Computed values

Task: estimate the HISS result for FrRbAg2TeSe (C2/m).
Answer: unit-cell volume (24 atoms) 823.6 Å³

Q: What does hybrid DFT (HSE06) give for MgIn2SiN4 (I-42m)?
A: The unit-cell volume is 205.8 Å³ and the number of formula units Z is 2.

Task: estimate the DFT (PBEsol) result for C15 YCo2.
Answer: unit-cell volume (24 atoms) 349.3 Å³ and volume per atom 14.56 Å³

Q: What does r2SCAN+rVV10 give for yellow TlI?
A: The unit-cell volume is 305.6 Å³ and the number of formula units Z is 4.

Q: What does rVV10 give for GeAs2Te4 (R-3m)?
A: The unit-cell volume (hexagonal axes, 21 atoms) is 613.7 Å³.

Q: What does DFT (LDA) give for SnPbS2 (P4/nmm)?
A: The unit-cell volume (8 atoms) is 190.7 Å³.

Task: estimate the DFT (r2SCAN) result for Ru2CoAl2 (I4/mmm).
Answer: unit-cell volume (10 atoms) 133.1 Å³

Q: What does PET-MAD-S 1.6 (machine-learned potential) give for Pb3HgTe4 (P4/mmm)?
A: The unit-cell volume is 269.1 Å³ and the number of atoms in the cell is 8.

Q: What does DFT (r2SCAN) give for LaPt4Hg (F-43m)?
A: The unit-cell volume (24 atoms) is 454.3 Å³.

Task: estimate the DFT (PBEsol) result for La2Sc4Bi2S (Cm).
Answer: unit-cell volume 468.3 Å³, number of atoms in the cell 18 and volume per atom 26.02 Å³

Q: What does hybrid DFT (HSE06) give for corundum V2O3 (R-3c) (remark: doubtful: it relaxed to a cell whose proportions differ from the given one's by over 8%)?
A: The unit-cell volume (hexagonal axes, Z = 6) is 303.2 Å³ and the volume per atom is 10.11 Å³.

Q: What does DFT (r2SCAN) give for CoTi5Se10 (P-1)?
A: The unit-cell volume (16 atoms) is 333.3 Å³.

Task: estimate the r2SCAN+rVV10 result for Ba2CoZnN (P4/mmm).
Answer: unit-cell volume 116.2 Å³, number of atoms in the cell 5 and volume per atom 23.25 Å³

Task: estimate the r2SCAN+U result for CePa2O7 (R-3m).
Answer: unit-cell volume (hexagonal axes) 406.2 Å³, number of atoms in the cell 30 and volume per atom 13.54 Å³

Task: estimate the r2SCAN+D3(BJ)-ATM result for TaS2IBr (P-1).
Answer: unit-cell volume (10 atoms) 268.1 Å³ and volume per atom 26.81 Å³

Q: What does DFT (r2SCAN) give for Zr2N2S (P63/mmc)?
A: The unit-cell volume (10 atoms) is 145.8 Å³.

Task: estimate the RPBE result for LaYTi2O6 (Fm-3m).
Answer: unit-cell volume 495.5 Å³ and number of formula units Z 4

Q: What does r2SCAN+rVV10 give for Zn3O2Se (P1)?
A: The unit-cell volume (78 atoms) is 1190 Å³ and the volume per atom is 15.26 Å³.

Q: What does DFT (PBE) give for ScAlN2 (R3m)?
A: The unit-cell volume (hexagonal axes) is 151.7 Å³, the number of atoms in the cell is 12 and the volume per atom is 12.64 Å³.

Q: What does r2SCAN+rVV10 give for Li(NH3)2Br (C2/c)?
A: The unit-cell volume is 458.8 Å³ and the number of atoms in the cell is 40.

Q: What does DFT (r2SCAN) give for Ta3GaC2 (P63/mmc)?
A: The unit-cell volume is 157.3 Å³ and the number of formula units Z is 2.

Task: estimate the DFT (r2SCAN) result for MgZn5CdTe7 (Cm).
Answer: unit-cell volume 844.7 Å³ and number of atoms in the cell 28

Task: estimate the EAM (force field) result for Pd5Ag4 (I4/mmm).
Answer: unit-cell volume 281.1 Å³ and number of formula units Z 2

Task: estimate the hybrid DFT (HSE06) result for YF3 (P63/m).
Answer: unit-cell volume 107.8 Å³ and number of atoms in the cell 8